Simulation summary

Y2BeAlBO7 (P2_1, No. 4) by r2SCAN → largest principal value of the r2SCAN BTE lattice thermal conductivity tensor at 300 K 6.12 W m-1 K-1
BiAlTeO6 (P-31c, No. 163), temperature: 300 by r2SCAN → largest principal value of the r2SCAN BTE lattice thermal conductivity tensor at 300 K 7.25 W m-1 K-1, κ_L (avg., isotopically pure, 300 K, r2SCAN-BTE) 6.58 W m-1 K-1, four-phonon (4ph) share of scattering among the phonons responsible for heat transport at 300 K from the Peierls–Boltzmann equation in r2SCAN 6.9 %, r2SCAN BTE mean free path Λ_50 at 50% thermal conductivity accumulation at 300 K 23.3 nm, lattice thermal conductivity along the a axis at 300 K from the Boltzmann transport equation with r2SCAN 7.25 W m-1 K-1, lattice contribution to the thermal conductivity along b at 300 K (Boltzmann transport, r2SCAN meta-GGA) 7.25 W m-1 K-1